First-principles data

Formula & Space group & Theory & Result \\
\hline
FeCo3P4 & Pm & r²SCAN & 3d-projected electron count per Fe site in the occupied bands 7.1; E$_F$-referenced center of mass of the occupied Fe 3d partial DOS -2.42 eV; 3d-projected electron count per Co site in the occupied bands 8.0; E$_F$-referenced center of mass of the occupied Co 3d partial DOS -2.75 eV; 3p-projected electron count per P site in the occupied bands 3.5; E$_F$-referenced center of mass of the occupied P 3p partial DOS -5.52 eV \\
ThK$_2$Br$_4$Cl$_2$ & C2/m, no. 12 & r2SCAN+rVV10 & 3p-projected electron count per K site in the occupied bands 6.0; K 3p-band center vs. VBM (occupied states) -11.98 eV; 6d-projected electron count per Th site in the occupied bands 2.2; 5f-projected electron count per Th site in the occupied bands 0.7; Th 5f-band center vs. VBM (occupied states) -0.83 eV; 4p-projected electron count per Br site in the occupied bands 5.4 \\